Computed values

r²SCAN predicts that O3SbSc (space group C2/c) has an electrons per atom (filled shells, O 2p) of 5.0 and a band centre from the valence band top (filled shells, O 2p) of -2.70 eV.
r²SCAN predicts that Au2Ge4Pd2Sr3 (space group Immm) has a unscreened plasma energy of free electrons of 4.03 eV, a least unscreened plasma energy over polarisations of 3.73 eV, a lowest plasmon of 12.64 eV, a plasmonic quality −ε1/ε2 at 633 nm of 0.35 and a sunlight absorbed by an opaque piece of 42 %.